## LuLaO2 (R-3m, No. 166)
DFT-PBEsol results
cell volume (hexagonal axes): 174.3 Å³
number of formula units Z: 3

## Mg3ZrSn2O9 (P-3m1, No. 164)
DFT-PBE results
unit-cell volume (15 atoms): 207.4 Å³

## SrRuCdH6 (R3m)
PET-OMat-S+D3(BJ) (machine-learned potential) results
cell volume (hexagonal axes, 27 atoms): 286.6 Å³

## Ti3Fe5ZnSn3 (P3m1)
r2SCAN+rVV10 results
unit cell volume: 174.4 Å³
number of atoms in the cell: 12
volume per atom: 14.53 Å³

## Ga5PAs3Sb (Cm)
DFT-PBEsol results
cell volume: 464.1 Å³
number of atoms in the cell: 20

## Ag3AuCu2Sn2 (Amm2)
LAK results
cell volume (16 atoms): 303.9 Å³

## Ta2Nb2Ru5Co (Cm)
PET-OMat-S (machine-learned potential) results
unit cell volume (20 atoms): 306.5 Å³
volume per atom: 15.32 Å³

## Li4Eu3Sb4 (Immm, No. 71)
DFT (r2SCAN) results
cell volume (Z = 2): 544.1 Å³